Compound; Symmetry; Method; Result
W₃N₂; R3̄c; HSE06; "cell volume V (hexagonal axes) 337.5 Å³; number of atoms in the cell 30; volume per atom 11.25 Å³"
CuAgGa₄As₂Te₄; C222; vdW-DF2; unit cell volume (24 atoms) 752.5 Å³